Task: estimate the PBEsol+SOC result for Fe4Ir2GaSn (P-4m2).
Answer: density of states within about 0.2 eV of the Fermi level 0.638 states/eV per atom, largest spin moment on one atom 2.854 μB and largest orbital moment on one atom, in size 0.081 μB

Q: What does DFT-PBEsol give for YAl (Cmcm)?
A: The density of states within about 0.2 eV of the Fermi level is 1.180 states/eV per atom, the mean Fermi velocity is 2.694 10⁵ m/s, the shear modulus (Hill average) is 36.76 GPa, the Young's modulus (Hill average) is 92.02 GPa, the Poisson's ratio (Hill average) is 0.252 and the longitudinal speed of sound in a polycrystal is 5.235 km/s.